Simulation summary

According to r2SCAN meta-GGA, TcFe3O8 [C2] has a maximum on-site magnetic moment of 3.62 μB, a net magnetization of 0.00 T and a FM stabilisation energy against the most favourable competing order of -123 meV per magnetic atom. According to r²SCAN+U, Tl2FeSnF6 [Pmmn] has an effective mass of electrons in the layer plane of 0.62 m₀, a m_e* (DOS) of 2.3 m₀, a N_c at 300 K of 9e+19 cm^-3, a splitting between the lowest CB and the next like-spin CB of 0.18 eV, a hole DOS mass m_dh of 24 m₀ and an effective density of states at the valence band edge at 300 K of 3e+21 cm^-3.